DFT results

According to r²SCAN, La3InS6 [P21212] has a cell volume V of 974.4 Å³ and a number of formula units Z of 4. At the r²SCAN level, CoMnSi2N4 [C2] shows a unit cell volume (Z = 4) of 329.0 Å³. At the PET-OMat-S (machine-learned potential) level, Nb2CuAl3 [R-3m] shows a cell volume V (hexagonal axes, 18 atoms) of 275.9 Å³. At the MACE-MPA-0 (machine-learned potential) level, TaSiC2 [R3m] shows a unit cell volume (hexagonal axes) of 148.2 Å³, a number of formula units Z of 3 and a volume per atom of 12.35 Å³. At the GGA-PBEsol level, Mg2CdZnO4 [R-3m] shows a unit-cell volume (hexagonal axes, 24 atoms) of 248.4 Å³ and a volume per atom of 10.35 Å³. According to r2SCAN+D4, BiBrCl2 [Pnma] has a volume of the unit cell of 458.7 Å³, a number of atoms in the cell of 16 and a volume per atom of 28.67 Å³. At the r2SCAN+rVV10 level, NiSn2Te3 [Cm] shows a volume of the unit cell (120 atoms) of 3379 Å³ and a volume per atom of 28.16 Å³. At the GGA-PBEsol level, MoNi5 [P-62m] shows a unit cell volume (6 atoms) of 66.44 Å³. At the PET-MAD-S 1.6 (machine-learned potential) level, cobalt sulfarsenide [P213] shows a volume of the conventional unit cell of 173.0 Å³ and a number of formula units Z of 4. At the r²SCAN level, SnSi [Cm] shows a volume of the conventional unit cell (20 atoms) of 538.4 Å³. According to SevenNet-0 (machine-learned potential), Ta4NiAl11 [C222] has a cell volume (Z = 2) of 501.3 Å³. According to GFN1-xTB (tight binding), Bi2Se [P-3m1] (remark: doubtful: it relaxed to a cell whose proportions differ from the given one's by over 8%) has a unit cell volume (Z = 4) of 341.7 Å³ and a volume per atom of 28.47 Å³. According to rVV10, MoVS2Se2 [P-6m2] has a volume of the unit cell of 117.3 Å³ and a number of formula units Z of 1. According to SevenNet-0 (machine-learned potential), FePt2Zn [P4/mmm] has a volume of the conventional unit cell (4 atoms) of 57.95 Å³ and a volume per atom of 14.49 Å³. According to GGA-PBEsol, Sr2RuPbO6 [P4/mmm] has a unit cell volume (Z = 1) of 138.0 Å³. At the r2SCAN+SOC level, U2MoWN8 [I4/mmm] shows a unit cell volume (24 atoms) of 261.2 Å³ and a volume per atom of 10.88 Å³.